First-principles data

r²SCAN run on aluminum monoxycarbide (Pna21) finished: calculated band gap = 3.34 eV